crystal  case  theory  remark  no. of unpaired e⁻ (charge +4)  no. of unpaired e⁻ (charge 0)  no. of unpaired e⁻ (charge -1)  no. of unpaired e⁻ (charge -2)
rock-salt lead selenide  antisite Pb on the Se sublattice (PbSe)  r2SCAN+rVV10 with HSE06 band edges  further charges may be stable  0.00  2  1  0.00